compound & symmetry & method & result & expt. \\
\hline
CuVF8 & C2/m & r2SCAN+U & theoretical density 3.15 g/cm^3; energy above the lowest-energy combination of other phases 15 meV atom⁻¹ & - \\
Tc$_2$BeB$_2$ & P4/mbm, tetragonal & DFT (r2SCAN) & theoretical density 8.01 g/cm^3; cohesive energy 6.28 eV atom⁻¹; N(E$_F$) 0.124 per eV per atom & - \\
Mn$_3$(NH$_3$)Se$_3$ & P2$_1$/m, monoclinic & r2SCAN+rVV10 & theoretical density 3.90 g/cm^3; energy above the lowest-energy combination of other phases 22 meV atom⁻¹; cohesive energy 3.71 eV atom⁻¹ & - \\
V$_3$O$_4$ & Cmmm, orthorhombic & r2SCAN+U & theoretical density 4.88 g/cm^3; energy above the lowest-energy combination of other phases 81 meV atom⁻¹; N(E$_F$) 0.21 per eV per atom & - \\
LiCrVF$_6$ & P-31c, trigonal & DFT (r2SCAN) & theoretical density 3.84 g/cm^3; energy above the lowest-energy combination of other phases -10 meV atom⁻¹; cohesive energy 4.80 eV atom⁻¹ & - \\
demicheleite-(I) (bismuth sulfoiodide) & - & r2SCAN+D4 & theoretical density 6.48 g/cm^3; energy above the lowest-energy combination of other phases -15 meV atom⁻¹ & density 6.87 g/cm³ (298 K, X-ray) \\
Li$_4$Ga$_3$H$_{12}$(BH$_4$) & Pm, monoclinic & DFT (r2SCAN) & theoretical density 1.80 g/cm^3; energy above the lowest-energy combination of other phases 23 meV atom⁻¹; cohesive energy 2.62 eV atom⁻¹ & - \\
Ba$_3$Y$_4$O$_9$ & R32, rhombohedral & DFT (r2SCAN) & theoretical density 5.55 g/cm^3; energy above the lowest-energy combination of other phases 24 meV atom⁻¹; cohesive energy 6.47 eV atom⁻¹ & - \\
Li2SnO3 & C2/m & DFT (PBE) & theoretical density 4.84 g/cm^3; energy above the lowest-energy combination of other phases -60 meV atom⁻¹; cohesive energy 4.49 eV atom⁻¹ & Li2SnO3 (β, C2/c): density 4.98 g/cm³ (single crystal, X-ray density, X-ray diffraction) \\
CsTl2TaS4 & P-42c & DFT (r2SCAN) & theoretical density 5.57 g/cm^3; energy above the lowest-energy combination of other phases 33 meV atom⁻¹; cohesive energy 4.11 eV atom⁻¹ & - \\
MgNbO$_3$ & P-1, triclinic & DFT (r2SCAN) & theoretical density 4.95 g/cm^3; energy above the lowest-energy combination of other phases 51 meV atom⁻¹; cohesive energy 6.19 eV atom⁻¹ & - \\
LaInH & P4/mmm, tetragonal & DFT (r2SCAN) & theoretical density 6.90 g/cm^3; cohesive energy 3.34 eV atom⁻¹; N(E$_F$) 0.468 per eV per atom & - \\
MnSeO3 & Pnma & r2SCAN+U & theoretical density 4.87 g/cm^3 & - \\
MnVI$_6$ & Fdd2, orthorhombic & r2SCAN+rVV10 & theoretical density 5.19 g/cm^3; energy above the lowest-energy combination of other phases 22 meV atom⁻¹; cohesive energy 2.77 eV atom⁻¹; N(E$_F$) 0.47 per eV per atom & - \\
BaCrSi$_2$O$_6$ & I4/mmm, tetragonal & r2SCAN+rVV10 & theoretical density 4.06 g/cm^3; energy above the lowest-energy combination of other phases 12 meV atom⁻¹; cohesive energy 6.24 eV atom⁻¹ & - \\
LaMnSiF & P4/nbm & DFT (r2SCAN) & theoretical density 5.48 g/cm^3; energy above the lowest-energy combination of other phases 12 meV atom⁻¹; cohesive energy 5.08 eV atom⁻¹; N(E$_F$) 0.41 per eV per atom & - \\
TiP$_2$S$_7$ & C2, monoclinic & r2SCAN+rVV10 & theoretical density 2.22 g/cm^3; energy above the lowest-energy combination of other phases 3 meV atom⁻¹; cohesive energy 3.97 eV atom⁻¹ & - \\
CsReC2 & Fd-3m & DFT (PBE) & theoretical density 6.62 g/cm^3; energy above the lowest-energy combination of other phases 473 meV atom⁻¹; cohesive energy 5.63 eV atom⁻¹; N(E$_F$) 0.20 per eV per atom & - \\
Ni$_6$SbN$_2$ & P-31m, trigonal & r2SCAN+rVV10 & theoretical density 7.42 g/cm^3; energy above the lowest-energy combination of other phases 261 meV atom⁻¹; cohesive energy 4.46 eV atom⁻¹; N(E$_F$) 0.82 per eV per atom & - \\
CsCoCl$_4$ & C2/c, monoclinic & r2SCAN+rVV10 & theoretical density 3.22 g/cm^3; energy above the lowest-energy combination of other phases 73 meV atom⁻¹; cohesive energy 3.23 eV atom⁻¹ & - \\
Ta$_3$Co$_2$ & P4/mbm, tetragonal & DFT (r2SCAN) & theoretical density 14.66 g/cm^3; energy above the lowest-energy combination of other phases 178 meV atom⁻¹; cohesive energy 6.68 eV atom⁻¹; N(E$_F$) 0.85 per eV per atom & - \\
strontium diboride & P6/mmm, hexagonal & DFT (r2SCAN) & theoretical density 4.33 g/cm^3; energy above the lowest-energy combination of other phases 521 meV atom⁻¹; cohesive energy 4.60 eV atom⁻¹; N(E$_F$) 0.49 per eV per atom & - \\
Pd$_5$Cl$_{14}$ & C2/m, monoclinic & DFT (r2SCAN) & theoretical density 3.72 g/cm^3; energy above the lowest-energy combination of other phases 43 meV atom⁻¹; cohesive energy 2.60 eV atom⁻¹ & - \\
calcium ferrate(IV) & R-3c, rhombohedral & r2SCAN+U & theoretical density 4.46 g/cm^3; energy above the lowest-energy combination of other phases 9 meV atom⁻¹; N(E$_F$) 0.11 per eV per atom & - \\